According to r2SCAN, Hf6C5N in C2/m has a formation energy relative to the convex hull of 0.0 meV atom⁻¹, a cohesive energy of 8.02 eV/atom, a density of states at the Fermi energy of 0.13 per eV per atom, a Sommerfeld parameter γ from the bare DOS at EF of 3.8 mJ/(mol K²), a mass per unit volume of 12.83 g/cm³ and a formation energy per atom including spin-orbit coupling of -1.267 eV/atom. At the PBEsol+DMFT level, C15 Fe₂Zr shows a γel of 27.153 mJ/(mol K²). According to r2SCAN, CuSr₂Ge₂Si in Fmmm has a formation energy relative to the convex hull of 3 meV atom⁻¹, a cohesive energy of 3.91 eV/atom, a density of states at the Fermi energy of 0.15 per eV per atom, a Sommerfeld parameter γ from the bare DOS at EF of 2.10 mJ/(mol K²) and a mass per unit volume of 4.87 g/cm³. At the r2SCAN level, HfAgGa2 in P4/mmm shows a formation energy relative to the convex hull of 68 meV atom⁻¹, a cohesive energy of 4.04 eV/atom, a density of states at the Fermi energy of 0.30 per eV per atom, a Sommerfeld parameter γ from the bare DOS at EF of 2.80 mJ/(mol K²), a mass per unit volume of 10.3 g/cm³ and a formation energy per atom including spin-orbit coupling of -0.306 eV/atom. According to r2SCAN, Ag₂PdSr₃ in Pnma has a formation energy relative to the convex hull of 20 meV atom⁻¹, a cohesive energy of 2.92 eV/atom, a density of states at the Fermi energy of 0.48 per eV per atom, a Sommerfeld parameter γ from the bare DOS at EF of 6.84 mJ/(mol K²) and a mass per unit volume of 5.23 g/cm³. According to PET-OMAD-S (machine-learned potential), InLuB₂O₆ in R3̄ has a mean coefficient of linear thermal expansion at room temperature of 3.900 10⁻⁶/K, a Grüneisen coefficient at a temperature of 300 K of 0.608, a Cp at room temperature of 167.9 J/(mol K) and an absolute entropy at 298.15 K of 181.6 J/(mol K). At the r2SCAN level, Sn₂AgPdBa in P4/nmm shows a formation energy relative to the convex hull of 7 meV atom⁻¹, a cohesive energy of 3.70 eV/atom, a density of states at the Fermi energy of 0.48 per eV per atom, a Sommerfeld parameter γ from the bare DOS at EF of 5.65 mJ/(mol K²), a mass per unit volume of 7.67 g/cm³ and a formation energy per atom including spin-orbit coupling of -0.590 eV/atom. At the PET-OMAD-S (machine-learned potential) level, Sc2InN3 in Immm shows a lowest q = 0 optical phonon frequency ν_opt (minus sign if imaginary) of 143.2 cm-1, a mean coefficient of linear thermal expansion at room temperature of 9.252 10⁻⁶/K, a Grüneisen coefficient at a temperature of 300 K of 1.852, a Cp at room temperature of 121.08 J/(mol K) and an absolute entropy at 298.15 K of 114.00 J/(mol K). According to PBEsol+DMFT, MnZr₃Sc₃Sb₂ in P6̄2m (at 2 GPa) has a γel of 37.872 mJ/(mol K²). In experiments on CuP2 (P21/c), the density is 4.2 g/cm³. According to r2SCAN, CuP2 in Pna21 has a formation energy relative to the convex hull of 92 meV atom⁻¹, a cohesive energy of 3.63 eV/atom, a density of states at the Fermi energy of 0.34 per eV per atom, a Sommerfeld parameter γ from the bare DOS at EF of 2.43 mJ/(mol K²) and a mass per unit volume of 3.91 g/cm³. At the r2SCAN level, Rh₃Sc in P6₃/mmc shows a formation energy relative to the convex hull of 28 meV atom⁻¹, a cohesive energy of 5.71 eV/atom, a density of states at the Fermi energy of 0.61 per eV per atom, a Sommerfeld parameter γ from the bare DOS at EF of 5.72 mJ/(mol K²) and a mass per unit volume of 9.87 g/cm³. According to r²SCAN+U, Ni2Co(PO4)2 in P21 has a constant-volume heat capacity at 50 K of 23 J/(mol K), a constant-volume heat capacity at 100 K of 83 J/(mol K), a constant-volume heat capacity at 200 K of 168 J/(mol K), a constant-volume heat capacity at 298 K of 217 J/(mol K), a constant-volume heat capacity at 600 K of 283 J/(mol K) and a constant-volume heat capacity at 1000 K of 308 J/(mol K). According to r2SCAN, Li4Ge2F in Cmmm has a formation energy relative to the convex hull of 30 meV atom⁻¹, a cohesive energy of 3.26 eV/atom, a density of states at the Fermi energy of 0.08 per eV per atom, a Sommerfeld parameter γ from the bare DOS at EF of 1.40 mJ/(mol K²) and a mass per unit volume of 3.33 g/cm³. According to r2SCAN, Au₂RhLa in I4/mmm has a formation energy relative to the convex hull of 87 meV atom⁻¹, a cohesive energy of 4.67 eV/atom, a density of states at the Fermi energy of 0.20 per eV per atom, a Sommerfeld parameter γ from the bare DOS at EF of 1.88 mJ/(mol K²), a mass per unit volume of 13.33 g/cm³ and a formation energy per atom including spin-orbit coupling of -0.623 eV/atom. According to r²SCAN+rVV10, Bi₂Y₃P in P3̄m1 has a formation energy relative to the convex hull of 47 meV atom⁻¹, a cohesive energy of 4.95 eV/atom, a density of states at the Fermi energy of 0.16 per eV per atom, a Sommerfeld parameter γ from the bare DOS at EF of 2.34 mJ/(mol K²), a mass per unit volume of 7.07 g/cm³ and a formation energy per atom including spin-orbit coupling of -1.336 eV/atom. At the r2SCAN level, Au₄SiBi in Cmcm shows a formation energy relative to the convex hull of 72 meV atom⁻¹, a cohesive energy of 3.38 eV/atom, a density of states at the Fermi energy of 0.30 per eV per atom, a Sommerfeld parameter γ from the bare DOS at EF of 4.26 mJ/(mol K²), a mass per unit volume of 13.47 g/cm³ and a formation energy per atom including spin-orbit coupling of 0.066 eV/atom. At the r²SCAN, harmonic level, Cu3S2 in R-3m shows a ratio of upper to lower edge energy of the lowest-energy phonon gap with the r2SCAN meta-GGA (taken as 1 if gapless) of 1.06, a zero-point vibrational energy (ZPVE) from the r2SCAN meta-GGA of 30.7 meV atom⁻¹ and an entropy of lattice vibrations at 298 K at the r2SCAN level of 182.5 J/(mol K). According to r2SCAN, Fe₅VTa₂B₂ in P4/mbm has a formation energy relative to the convex hull of 136 meV atom⁻¹, a cohesive energy of 5.91 eV/atom, a density of states at the Fermi energy of 0.32 per eV per atom, a Sommerfeld parameter γ from the bare DOS at EF of 7.6 mJ/(mol K²), a mass per unit volume of 10.89 g/cm³ and a formation energy per atom including spin-orbit coupling of -0.284 eV/atom. According to r2SCAN, CrAgSe₂ in R3m has a constant-volume heat capacity at 50 K of 37.2 J/(mol K), a constant-volume heat capacity at 100 K of 67.6 J/(mol K), a constant-volume heat capacity at 200 K of 88.8 J/(mol K), a constant-volume heat capacity at 298 K of 94.8 J/(mol K), a constant-volume heat capacity at 600 K of 98.4 J/(mol K) and a constant-volume heat capacity at 1000 K of 99.2 J/(mol K). According to PBEsol+DMFT, AlAuNiZr in P6̄m2 has a γel of 6.452 mJ/(mol K²). According to r²SCAN+rVV10, Ca₃Te₂S in P3̄m1 has a phonon contribution to the entropy (T = 50 K) of 24.0 J/(mol K), a phonon contribution to the entropy (T = 100 K) of 76.8 J/(mol K), a phonon contribution to the entropy (T = 200 K) of 160.8 J/(mol K), a phonon contribution to the entropy (T = 298 K) of 216.0 J/(mol K), a phonon contribution to the entropy (T = 600 K) of 318.0 J/(mol K) and a phonon contribution to the entropy (T = 1000 K) of 394.2 J/(mol K). At the r2SCAN level, BeRb₂F₄ in Pnma shows a constant-volume heat capacity at 50 K of 54.6 J/(mol K), a constant-volume heat capacity at 100 K of 93.1 J/(mol K), a constant-volume heat capacity at 200 K of 126.7 J/(mol K), a constant-volume heat capacity at 298 K of 143.5 J/(mol K), a constant-volume heat capacity at 600 K of 163.8 J/(mol K) and a constant-volume heat capacity at 1000 K of 170.1 J/(mol K). At the r²SCAN+rVV10 level, CuAuAl2Te4 in I-4 shows a constant-volume heat capacity at 50 K of 83.2 J/(mol K), a constant-volume heat capacity at 100 K of 136.0 J/(mol K), a constant-volume heat capacity at 200 K of 176.0 J/(mol K), a constant-volume heat capacity at 298 K of 188.0 J/(mol K), a constant-volume heat capacity at 600 K of 196.8 J/(mol K) and a constant-volume heat capacity at 1000 K of 198.4 J/(mol K). At the PBEsol+DMFT level, VTi₃S₃Se₅ in P3m1 (-1.5% uniaxial strain along [1-100]) shows a γel of 17.89 mJ/(mol K²).